Simulation summary

r2SCAN+U gives MnFe4F15 (C2, #5) a cell volume of 1018 Å³ and a number of formula units Z of 4.